Calculated properties

DFT (r2SCAN) run on Y2AuGa (space group P4/mmm) finished: closest Y–Au contact distance = 3.10 Å, closest Y–Ga contact distance = 3.11 Å
DFT (r2SCAN) run on LaCo4Zn8 (space group I4/mmm) finished: NN Co–Co separation = 2.42 Å, closest Co–Zn contact distance = 2.52 Å, NN Zn–Zn separation = 2.61 Å, closest La–Zn contact distance = 3.10 Å